Calculated properties

According to r²SCAN, MgPd5Pt6 (space group Immm) has an unscreened free-carrier plasma energy ħω_p of 4.59 eV, a lowest principal unscreened plasma frequency of 4.19 eV, a plasmonic figure of merit −ε′/ε″ at 633 nm of 0.94, a solar absorptance α_s (opaque) of 24 %, a T_vis of a 10 nm film of 20 % and an energy width ΔE of the hyperbolic window of 0.00 eV.

According to r²SCAN, Zn5GaAl6 (space group C2/m) has an unscreened free-carrier plasma energy ħω_p of 10.41 eV, a lowest principal unscreened plasma frequency of 10.26 eV, a lowest plasmon energy ħω_pl of 14.81 eV, a plasmonic figure of merit −ε′/ε″ at 633 nm of 0.79, a solar absorptance α_s (opaque) of 13 % and a T_vis of a 10 nm film of 7 %.

According to r²SCAN, CaMg2Cu2Si2 (space group R-3m) has an unscreened free-carrier plasma energy ħω_p of 4.04 eV, a lowest principal unscreened plasma frequency of 3.08 eV, a lowest plasmon energy ħω_pl of 1.04 eV, a width of the transparency window above the plasmon of 0.00 eV, a solar absorptance α_s (opaque) of 54 % and a T_vis of a 10 nm film of 31 %.

According to r2SCAN+rVV10, BaMnC (space group P4/nmm) has an unscreened free-carrier plasma energy ħω_p of 2.25 eV, a lowest principal unscreened plasma frequency of 0.78 eV, a lowest plasmon energy ħω_pl of 9.64 eV, a plasmonic figure of merit −ε′/ε″ at 633 nm of 0.08, a solar absorptance α_s (opaque) of 54 % and a T_vis of a 10 nm film of 48 %.